First-principles data

At the rev-vdW-DF2 level, rhombohedral GeBiGaTe4 (R3m, rhombohedral) shows a cell volume V (hexagonal axes) of 622.1 Å³, a number of formula units Z of 3 and a volume per atom of 29.62 Å³.
According to HSE, half-Heusler TiPtSn (F-43m) has a cell volume V (Z = 4) of 234.5 Å³ and a volume per atom of 19.54 Å³.
According to PBEsol+U+D3(BJ), trigonal Ga2ZnSiO6 (P-3m1, trigonal) has a cell volume V of 104.6 Å³, a number of formula units Z of 1 and a volume per atom of 10.46 Å³.
At the PET-OMAD-S (machine-learned potential) level, CrB-type YGe (Cmcm, orthorhombic) shows a cell volume V (Z = 4) of 176.3 Å³.
According to SevenNet-0 (machine-learned potential), monoclinic HfCrNaTe4 (Cm, monoclinic) has a cell volume V of 440.6 Å³ and a number of formula units Z of 2.
According to GGA-PBE, LuNi4Cd (F-43m) has a cell volume V (Z = 4) of 340.6 Å³.
At the r2SCAN+rVV10 level, tetragonal HgSe (mercury selenide) (P42/mnm, tetragonal) shows a cell volume V of 244.2 Å³, a number of formula units Z of 4 and a volume per atom of 30.53 Å³.
At the GFN1-xTB (tight binding) level, trigonal HfSi3C4 (P3m1, trigonal) shows a cell volume V of 100.2 Å³ and a number of atoms in the cell of 8.
According to r2SCAN+D4, N2S3Cl2 (P21) has a cell volume V of 297.9 Å³, a number of formula units Z of 2 and a volume per atom of 21.28 Å³.
At the r²SCAN level, tetragonal Ti2TaBa3O9 (P4/mmm, tetragonal) shows a cell volume V (15 atoms) of 197.9 Å³ and a volume per atom of 13.19 Å³.
At the r2SCAN+rVV10 level, trigonal Cu2SrNaSb2 (P-3m1, trigonal) shows a cell volume V (6 atoms) of 148.4 Å³.
At the GGA-PBEsol level, Pd6In2SnSb (P-6m2) shows a cell volume V (Z = 1) of 184.4 Å³ and a volume per atom of 18.44 Å³.
According to r²SCAN, hexagonal Bi2MoZr6 (P-62m, hexagonal) has a cell volume V (Z = 1) of 205.7 Å³.
At the r²SCAN level, monoclinic Na2TeO3 (sodium tellurite) (Cc, monoclinic) shows a cell volume V (24 atoms) of 353.3 Å³.
At the r²SCAN level, BaCu6Sn2 (P4/mmm) shows a cell volume V (9 atoms) of 166.3 Å³ and a volume per atom of 18.48 Å³.
At the SevenNet-0 (machine-learned potential) level, tetragonal AlP (aluminum phosphide) (P42/mnm, tetragonal) shows a cell volume V of 170.3 Å³, a number of atoms in the cell of 8 and a volume per atom of 21.29 Å³.
According to PET-OMAD-S (machine-learned potential), rhombohedral Ga2ZnLa (R-3m, rhombohedral) has a cell volume V (hexagonal axes, Z = 3) of 249.1 Å³ and a volume per atom of 20.76 Å³.
According to GGA-PBEsol, cubic VHf3C4 (Pm-3m, cubic) has a cell volume V of 92.33 Å³, a number of formula units Z of 1 and a volume per atom of 11.54 Å³.
At the r²SCAN level, tetragonal CuPt4CoRu2 (P4/mmm, tetragonal) (remark: doubtful) shows a cell volume V of 113.1 Å³, a number of atoms in the cell of 8 and a volume per atom of 14.14 Å³.
According to GGA-PBE, AlB2-type titanium diboride has a cell volume V of 25.68 Å³, a number of formula units Z of 1 and a volume per atom of 8.560 Å³.
According to PET-OMat-S (machine-learned potential), hexagonal gallium nitride has a cell volume V (Z = 2) of 47.02 Å³.
According to vdW-DF3-opt2, rhombohedral SnHf2S3Se3 (R3, rhombohedral) has a cell volume V (hexagonal axes) of 653.2 Å³, a number of atoms in the cell of 27 and a volume per atom of 24.19 Å³.
According to GGA-PBEsol, tetragonal NbTiN2 (I41/amd, tetragonal) has a cell volume V of 158.6 Å³ and a number of formula units Z of 4.
According to r2SCAN+SOC, trigonal Rh2MgYGe2 (P-3m1, trigonal) has a cell volume V (Z = 1) of 104.6 Å³.